{"formula": "trigonal V2CrS6", "sg": "P-31m", "xc": "HSE06", "remark": "doubtful: it includes the strain energy of another functional's geometry", "formation energy referenced to the P-3m1 phases of VS2 and CrS2 [meV per atom]": 8.770}